Computed values

At the VASP (HSE06 on PBE+U geometries) level, Cd incorporated in a layer of Ga18In18N36 250 nm thick with a dopant density of 1e17 per cm³ shows a photovoltaic conversion efficiency of 15.4 %.